Computed values

Calculations on Sn$_\text{Ga}$ in zincblende GaAs with hybrid DFT (HSE06) (remark: further charges may be stable) yield a donor level (0/+1) below E$_c$ of 0.00 eV. Measurements on GaAs (F-43m) find a defect level below the conduction band of 0.006 eV (for Sn, simple donor).